DFT results

r2SCAN run on IrBH (P4/nmm, no. 129) finished: density = 9.12 g/cm³, energy above competing phases = 278 meV/atom, cohesive energy = 5.11 eV/atom, states at Fermi level = 0.41 per eV per atom
r2SCAN+rVV10 run on amorphous In48Hf24Sn16W12 oxide (remark: a learned potential made the glass) finished: density = 7.423 g/cm³, Young's modulus = 104.902 GPa, mean coordination of the cations = 5.837, mean bond length = 2.099 Å, formation energy = -2.320 eV/atom
r2SCAN + spin-orbit coupling run on Ge3Si13 (P1, no. 1) (remark: The undoped crystal's own electrons and holes change the coefficient by 10 μV/K or more up to 10¹⁹ per cm³ at 900 K, and the second set's often at heavier doping and lower temperature too. Those values hang on the gap, and on giving electrons and holes the same relaxation time. r2SCAN usually makes a gap too narrow. HSE06 gives these bands a gap of 1.07 eV) finished: undoped Seebeck coefficient with scattering by density of states (600 K) = 43 μV/K, undoped Seebeck coefficient with scattering by density of states (900 K) = 56 μV/K
r2SCAN+rVV10 run on cubic TiN (100) deposited on chalcopyrite CuAlTe2 (001) (remark: this method failed a lab check: work of separation) finished: work of separation = 0.481 J/m²
r2SCAN run on Pr3Si6N11 (P4bm) (remark: signs depend on the cell's orientation) finished: piezoelectric stress coefficient (e15) = -0.52 C/m², piezoelectric stress coefficient (e31) = -0.37 C/m², piezoelectric stress coefficient (e33) = -1.52 C/m²
r2SCAN run on sodium lithium neptunium oxide (Na2Li2NpO4) (C2/m, no. 12) finished: formation energy = -2.40 eV/atom
r2SCAN run on nickel gallium phosphide (Ni8Ga2P) (Immm, no. 71) finished: electrons per atom (filled shells, P 3p) = 3.8, band centre from the Fermi level (filled shells, P 3p) = -5.78 eV
r2SCAN run on lithium scandium uranium sulfide (Li2ScUS4) (P2/m, no. 10) finished: sizes of spin moments (with spin-orbit coupling, U) = 2.22 μB, net spin moment (with spin-orbit coupling) = 2.87 μB per formula unit
PET-MAD-S 1.6 (machine-learned potential) run on lanthanum indium fluoride (LaInF6) (Fm-3m, no. 225), +2% biaxial strain in the (001) plane (remark: without LO-TO splitting) finished: highest zone-center phonon frequency = 575 cm-1
HSE06 run on In6TeO12 (R-3), N on O's site, site 18f at 0.03 0.18 0.88 finished: transition level above valence band (+1/0) = 1.09 eV, transition level below conduction band (+1/0) = 1.78 eV, transition level above valence band (0/-1) = 2.04 eV, transition level below conduction band (0/-1) = 0.83 eV
r2SCAN run on lanthanum copper selenide (LaCu3Se3) (R-3, no. 148) finished: formation energy = -0.91 eV/atom
r2SCAN+rVV10 run on Rb2MnTe2 (Ibam) finished: percent change of axes for 1 percent of volume (a) = 0.38, percent change of axes for 1 percent of volume (b) = 0.34, percent change of axes for 1 percent of volume (c) = 0.28
r2SCAN run on K4CuV5O15Cl (P4, no. 75) finished: site moments (Cu) = 0.70 μB
r2SCAN run on cobalt germanide (Co8Ge) (I4/mmm, no. 139) finished: electrons per atom (filled shells, Co 3d) = 7.8, band centre from the Fermi level (filled shells, Co 3d) = -2.93 eV, electrons per atom (filled shells, Ge 4s) = 1.5, band centre from the Fermi level (filled shells, Ge 4s) = -10.06 eV, electrons per atom (filled shells, Ge 4p) = 3.3, band centre from the Fermi level (filled shells, Ge 4p) = -4.95 eV
HSE06 run on Ba5Ta4O15 (P-3m1), V on Ta's site, site 2c at 0 0 0.31 finished: transition level above valence band (+3/+2) = 0.65 eV, transition level below conduction band (+3/+2) = 3.88 eV, transition level above valence band (+2/0) = 0.98 eV, transition level below conduction band (+2/0) = 3.55 eV, transition level above valence band (0/-1) = 3.34 eV, transition level below conduction band (0/-1) = 1.19 eV
HSE06 run on Cu3(AsO4)2 (P-1), (001) surface, ending in 2 O over Cu, from the bulk band edges finished: surface electron affinity = 4.25 eV
r2SCAN run on NbV2Ir intermetallic (Ama2, no. 40) finished: reflectance (450 nm) = 63 %, reflectance (550 nm) = 67 %, reflectance (633 nm) = 66 %, reflectance (650 nm) = 67 %
r2SCAN+rVV10 run on Tl2(SH)Br (P21/m, no. 11) finished: hole mass (along b) = 0.35 m_e, hole mass (at 9° from the normal to the ab plane) = 0.79 m_e, hole mass (at 9° from a) = 1.6 m_e
r2SCAN+rVV10 run on Pmn21 Cu2CdSiS4(010) on P-3m1 HfS2(0001) finished: work of separation = 0.27 J/m², shortest distance across = 2.42 Å, interface dipole = -0.04 eV
r2SCAN+rVV10 shifted to the HSE06 gap run on CdIn2Se3S (P1, no. 1) finished: refractive index at long wavelengths = 2.52, electronic permittivity = 6.37, refractive index at 589 nm = 2.85, birefringence at long wavelengths = 0.040, birefringence at 589 nm = 0.089, onset of direct absorption at 1 per μm = 2.02 eV
r2SCAN run on Ba6Pd2PtAu (R3) finished: states at Fermi level with spin-orbit coupling = 0.63 per eV per atom
band alignment in G0W0 (on r2SCAN's bands) run on scheelite-type KTcO4 (I41/a), (001) surface (remark: about 1.1 eV less on a face of like energy) finished: surface ionisation energy by G0W0 = 9.24 eV, surface electron affinity by G0W0 = 3.02 eV, margin for making oxygen at pH 7 by G0W0 = 3.99 eV
HISS run on C14H24Sn2 (C2/m, no. 12), on the lattice of C14H24Ge2 finished: calculated smallest direct gap = 6.065 eV, hole mass (harmonic mean over directions) = 2.303 m_e
r2SCAN+rVV10 run on Si(SO4)2 (C2/m), at 600 K finished: lattice thermal conductivity = 2.9 W/(m K), isotopically pure lattice thermal conductivity = 2.9 W/(m K), lattice thermal conductivity in 100 nm grains = 2.8 W/(m K), lattice thermal diffusivity = 1.0 mm²/s, isochoric heat capacity = 2.92 MJ/(m³ K), heat capacity weighted anharmonic linewidth percent of frequency = 5.9